First-principles data

crystal	symmetry	system	theory	result
BaAgSb	P-6m2	-	r2SCAN+rVV10 shifted to the HSE06 gap	zero-frequency electronic refractive index 3.41; electronic contribution to the dielectric constant 11.6; optical constant n at 589 nm 5.15; static electronic birefringence 0.624; birefringence at a wavelength of 589 nm 1.382; lowest photon energy with direct absorption coefficient α_dir ≥ 1 μm⁻¹ 1.25 eV
MgZn₄O₅	P3m1, no. 156	-	DFT-r2SCAN	density of states effective mass for electrons 0.28 m_e; effective density of states for electrons at room temperature 3.7e+18 cm⁻³; splitting between the lowest and second-lowest conduction bands 0.38 eV; hole effective mass mh* 2.2 m_e; hole DOS effective mass 2.8 m_e; valence band effective density of states Nv at room temperature 1.2e+20 cm⁻³
SrPt(PO₄)₂	C2/c, no. 15	-	DFT-r2SCAN	strontium electric field gradient (Vzz) -6.18 ×10²¹ V/m²; (Vxx − Vyy)/Vzz at the Sr site 0.41; Sr quadrupolar coupling magnitude 45.6 MHz; highest Sr NQR frequency 7.49 MHz; phosphorus electric field gradient (Vzz) -2.80 ×10²¹ V/m²; (Vxx − Vyy)/Vzz at the P site 0.20
Na2TeCl6	R-3	-	r2SCAN shifted to the HSE06 gap + spin-orbit coupling	refractive index for 589 nm light polarised normal to the c axis 2.13; refractive index for 589 nm light polarised parallel to the c-axis 2.11
(100) CuIn₅S₈ surface	F-43m, no. 216	a half-occupied layer of Cu termination above 2 S, from the bulk band edges	DFT-r2SCAN	surface ionisation energy 5.5 eV
HfVSi	P4/nmm	-	DFT-r2SCAN	5d-projected electron count per Hf site in the occupied bands 3.2; centre of gravity of the occupied Hf 5d states with respect to the Fermi energy -2.16 eV; 3d-projected electron count per V site in the occupied bands 4.0; centre of gravity of the occupied V 3d states with respect to the Fermi energy -1.64 eV; 3p-projected electron count per Si site in the occupied bands 3.1; centre of gravity of the occupied Si 3p states with respect to the Fermi energy -3.19 eV
Ti₄ZnGaC₂	P-6m2, no. 187	-	DFT-r2SCAN	real relative permittivity (n² − k²) at 633 nm 5.6; imaginary dielectric function ε2(633 nm) 13
KScP₂S₆	Fdd2, no. 43	-	DFT-HSE06	calculated VBM–CBM gap 3.8 eV